Calculated properties

We ran a learned potential, at 300 K with vibrations, on a structure that the potential relaxed and DFT didn't on the Tb-Rh-Ga compound Tb2Rh4Ga3 in Cmce, no. 64 and found that its MLIP atomic volume at 300 K with phonon contributions is 16.98 A^3/atom.